Calculated properties

SnPdSe2 (space group #166), spin-orbit: if heavy | Ziman's formula (on r²SCAN's electron-phonon coupling, with PBEsol's spin-orbit correction) | temperature coefficient of the phonon-limited resistivity at room temperature (r2SCAN, with any spin-orbit correction): 0.342 % per K
WNbTa (space group #42) | Ziman's formula (on r²SCAN's electron-phonon coupling, with PBEsol's spin-orbit correction) | temperature coefficient of the phonon-limited resistivity at room temperature (r2SCAN, with any spin-orbit correction): 0.362 % per K